CaAgSn2S4 (calcium silver tin sulfide) [P2/m] by r2SCAN meta-GGA → stiffness matrix element C46 8.8 GPa
CuC4ONH7Cl [C2/m] by r²SCAN+rVV10 → stiffness matrix element C44 3.7 GPa, stiffness matrix element C55 11.4 GPa, stiffness matrix element C66 5.1 GPa, stiffness matrix element C15 -3.9 GPa, stiffness matrix element C25 3.0 GPa, stiffness matrix element C35 -0.7 GPa
C7H6CuN5 [P21] by r²SCAN+rVV10 → stiffness matrix element C44 11.6 GPa, stiffness matrix element C55 3.9 GPa, stiffness matrix element C66 1.0 GPa, stiffness matrix element C15 7.9 GPa, stiffness matrix element C25 3.0 GPa, stiffness matrix element C35 7.4 GPa
Ti4Sr2O9F2 [C2/m] by r2SCAN meta-GGA → stiffness matrix element C11 201 GPa, stiffness matrix element C12 104 GPa, stiffness matrix element C13 80.7 GPa, stiffness matrix element C22 296 GPa, stiffness matrix element C23 110 GPa, stiffness matrix element C33 163 GPa
C5H3CuIN3S [P2_1/c] by r²SCAN+rVV10 → stiffness matrix element C44 6.7 GPa, stiffness matrix element C55 12.3 GPa, stiffness matrix element C66 5.8 GPa, stiffness matrix element C15 -10.4 GPa, stiffness matrix element C25 -10.3 GPa, stiffness matrix element C35 -6.0 GPa
O3-sodium titanium disulfide by r2SCAN meta-GGA → stiffness matrix element C11 137 GPa, stiffness matrix element C12 31.6 GPa, stiffness matrix element C13 33.9 GPa, stiffness matrix element C33 106 GPa, stiffness matrix element C44 39.7 GPa, stiffness matrix element C14 12.6 GPa
α-LiUO6As by r2SCAN meta-GGA → stiffness matrix element C44 25.6 GPa, stiffness matrix element C55 43.9 GPa, stiffness matrix element C66 19.4 GPa, stiffness matrix element C14 -6.6 GPa, stiffness matrix element C15 4.9 GPa, stiffness matrix element C16 3.7 GPa
Y3RuO7 (yttrium ruthenium oxide) [Amm2] by r2SCAN meta-GGA → stiffness matrix element C11 298 GPa, stiffness matrix element C12 127 GPa, stiffness matrix element C13 77.5 GPa, stiffness matrix element C22 293 GPa, stiffness matrix element C23 93.5 GPa, stiffness matrix element C33 136 GPa
Y-Zr-Ga compound YZr2Ga [Cmcm] by r2SCAN meta-GGA → stiffness matrix element C11 97.1 GPa, stiffness matrix element C12 59.7 GPa, stiffness matrix element C13 63.9 GPa, stiffness matrix element C22 124 GPa, stiffness matrix element C23 54.0 GPa, stiffness matrix element C33 91.6 GPa
Na2Mn2S3 (sodium manganese sulfide) [C2/c] by r2SCAN meta-GGA → stiffness matrix element C46 -0.1 GPa
Sc2SnP [R-3m] by r2SCAN meta-GGA → stiffness matrix element C11 133 GPa, stiffness matrix element C12 44.6 GPa, stiffness matrix element C13 56.6 GPa, stiffness matrix element C33 145 GPa, stiffness matrix element C44 50.3 GPa, stiffness matrix element C14 17.2 GPa
HfGa [I41/amd] by r2SCAN meta-GGA → stiffness matrix element C11 219 GPa, stiffness matrix element C12 96.7 GPa, stiffness matrix element C13 71.1 GPa, stiffness matrix element C33 291 GPa, stiffness matrix element C44 73.4 GPa, stiffness matrix element C66 146 GPa